LiAgPtSn [F-43m] | r2SCAN | cell volume (16 atoms): 268.7 Å³